According to DFT (PBEsol), TiGe2O6 (space group C2) has a unit-cell volume (Z = 2) of 273.4 Å³.
At the PET-OMat-S (machine-learned potential) level, RuTl2 (space group I41/amd) shows a unit-cell volume (Z = 4) of 300.5 Å³ and a volume per atom of 25.05 Å³.
According to DFT (PBEsol), Ni4SiGe (space group P-6m2) has a unit-cell volume of 66.38 Å³ and a number of formula units Z of 1.
At the r2SCAN meta-GGA level, Cs2TlLuF6 (space group Fm-3m) shows a unit-cell volume (Z = 4) of 881.6 Å³.
According to DFT-LDA, TiMo (space group C2/m) has a unit-cell volume of 181.9 Å³ and a number of atoms in the cell of 12.
At the r2SCAN+U level, NaTi2O4 (space group P1) shows a unit-cell volume of 175.7 Å³ and a number of formula units Z of 2.
At the r2SCAN meta-GGA level, CaSnHgO2Cl2 (space group Cm) shows a unit-cell volume (14 atoms) of 284.9 Å³.
At the r2SCAN+D3(BJ) level, BSb (space group R-3m) shows a unit-cell volume (hexagonal axes) of 219.6 Å³ and a number of formula units Z of 6.
At the GFN1-xTB (tight binding) level, SnCSi6 (space group Pm) shows a unit-cell volume of 156.1 Å³, a number of atoms in the cell of 8 and a volume per atom of 19.52 Å³.
According to PET-OMAD-S (machine-learned potential), wurtzite AlSb has a unit-cell volume (Z = 2) of 116.5 Å³ and a volume per atom of 29.12 Å³.
At the PBE+D3(BJ) level, CuAlAsCl (space group R3m) shows a unit-cell volume (hexagonal axes, 12 atoms) of 207.5 Å³.
According to r2SCAN meta-GGA, LiMgAg3 (space group P21/m) has a unit-cell volume (Z = 2) of 170.3 Å³.
According to PBE+U, EuCo4Al (space group P6/mmm) has a unit-cell volume of 268.6 Å³, a number of atoms in the cell of 18 and a volume per atom of 14.92 Å³.
At the optB88-vdW level, Y3PdCu2 (space group P4/mmm) shows a unit-cell volume (Z = 1) of 126.1 Å³ and a volume per atom of 21.02 Å³.
According to r2SCAN meta-GGA, TaSn (space group P213) has a unit-cell volume (Z = 4) of 159.1 Å³ and a volume per atom of 19.89 Å³.
According to r2SCAN meta-GGA, Y2AgSi3 (space group Imm2) has a unit-cell volume of 238.4 Å³ and a number of atoms in the cell of 12.
At the r2SCAN meta-GGA level, Mn7ZnN2 (space group P4/mmm) shows a unit-cell volume of 121.8 Å³, a number of atoms in the cell of 10 and a volume per atom of 12.18 Å³.
At the DFT (PBEsol) level, ThSc3As4 (space group Pm-3m) shows a unit-cell volume (Z = 1) of 177.4 Å³.
At the DFT (PBEsol) level, Sr2AuP (space group Fm-3m) shows a unit-cell volume of 406.0 Å³, a number of formula units Z of 4 and a volume per atom of 25.37 Å³.
At the r2SCAN meta-GGA level, Sr2Al2Si3 (space group C2/m) shows a unit-cell volume of 686.6 Å³, a number of atoms in the cell of 28 and a volume per atom of 24.52 Å³.
According to HSE06+D3(BJ), TlHS (space group P-1) has a unit-cell volume (Z = 2) of 132.7 Å³.
According to HSE06 hybrid DFT, LiPbOCl (space group C2/m) has a unit-cell volume (Z = 4) of 331.5 Å³ and a volume per atom of 20.72 Å³.
According to AM05, HgZn3S3Se (space group P3m1) has a unit-cell volume of 172.4 Å³ and a number of formula units Z of 1.
According to r2SCAN meta-GGA, RaF2 (space group P4/nmm) has a unit-cell volume (Z = 2) of 118.7 Å³.